{"formula": "beta-C₂CuRb", "xc": "hybrid DFT (HSE06)", "unit cell volume (4 atoms) [Å³]": 103.5, "volume per atom [Å³]": 25.88}
{"formula": "zinc-blende InSb", "sg": "No. 216", "xc": "PET-OMAD-S (machine-learned potential)", "unit cell volume [Å³]": 276.8, "number of atoms in the cell": 8}
{"formula": "Ag₅Se", "sg": "No. 189", "xc": "MACE-MPA-0 (machine-learned potential)", "unit cell volume [Å³]": 111.2, "number of atoms in the cell": 6}
{"formula": "CaO₃Zr", "sg": "No. 161", "xc": "DFT (LDA)", "unit cell volume (hexagonal axes, Z = 6) [Å³]": 380.5}
{"formula": "h-BN", "xc": "DFT (LDA)", "unit cell volume [Å³]": 34.80, "number of formula units Z": 2}
{"formula": "Na₇S₆U", "sg": "No. 146", "xc": "DFT (r2SCAN)", "unit cell volume (hexagonal axes) [Å³]": 1008, "number of formula units Z": 3}
{"formula": "IrRh₃", "sg": "No. 123", "xc": "DFT (r2SCAN)", "unit cell volume [Å³]": 55.36, "number of formula units Z": 1, "volume per atom [Å³]": 13.84}
{"formula": "C₂GeHfTa₂", "sg": "No. 194", "xc": "DFT (r2SCAN)", "unit cell volume [Å³]": 162.5, "number of formula units Z": 2}
{"formula": "BSe", "sg": "No. 166", "xc": "hybrid DFT (HSE06)", "unit cell volume (hexagonal axes, Z = 6) [Å³]": 221.6}
{"formula": "BaRh₂Sb", "sg": "No. 166", "xc": "r²SCAN+rVV10", "unit cell volume (hexagonal axes) [Å³]": 291.2, "number of atoms in the cell": 12}
{"formula": "AlCa₆In₅", "sg": "No. 65", "xc": "DFT (r2SCAN)", "unit cell volume [Å³]": 667.4, "number of formula units Z": 2}
{"formula": "CaSrZn₂", "sg": "No. 26", "xc": "DFT (r2SCAN)", "unit cell volume [Å³]": 231.3, "number of formula units Z": 2, "volume per atom [Å³]": 28.91}
{"formula": "AlCl₃IK", "sg": "No. 33", "xc": "DFT (r2SCAN)", "unit cell volume [Å³]": 824.4, "number of formula units Z": 4}
{"formula": "CdCoF₆Li", "sg": "No. 15", "xc": "r²SCAN+U", "unit cell volume (Z = 4) [Å³]": 427.7, "volume per atom [Å³]": 11.88}
{"formula": "NdScO3", "sg": "Pnma", "xc": "r²SCAN0", "unit cell volume [Å³]": 256.2, "number of formula units Z": 4, "volume per atom [Å³]": 12.81}
{"formula": "Cs₂Se", "sg": "No. 43", "xc": "PBEsol+D3", "unit cell volume [Å³]": 1080, "number of atoms in the cell": 24}